Calculated properties

| Compound | Space group | Case | Method | Adsorption energy of CO in the RPA [eV] |
|---|---|---|---|---|
| platinum indium antimonide Pt2InSb | P-6m2, #187 | (11-20) slab, sites: 2 | RPA, on RPBE's structures | -0.80 |
| mercury zinc telluride HgZn2Te3 | Cc, #9 | (010) slab, sites: 1 | the study of adsorption in the RPA (on RPBE's orbitals and r2SCAN+rVV10's structures) | -0.11 |
| terbium rhodium germanide TbRh2Ge2 | I4/mmm, #139 | (001) slab | RPA, on RPBE's structures | -0.72 |